triclinic Bi$_{4}$O$_{7}$ in P$\bar{1}$, no. 2 was studied in HSE06 with spin-orbit coupling where it matters, at 300 K, where its density-of-states mass of the electrons in HSE06 equals 1.48 mₑ.
Within HSE06 with spin-orbit coupling where it matters, at 300 K, hexagonal NaBaP in P$\bar{6}$2m, no. 189 is found to have a density-of-states mass of the electrons in HSE06 of 0.38 mₑ.